DFT results

Calculations on monoclinic MgNb3O8 (magnesium niobium oxide) [#8] with r²SCAN yield a mean atoms-in-molecules (AIM) charge on Mg of 1.77 e, a mean atoms-in-molecules (AIM) charge on Nb of 2.75 e and a mean atoms-in-molecules (AIM) charge on O of -1.25 e.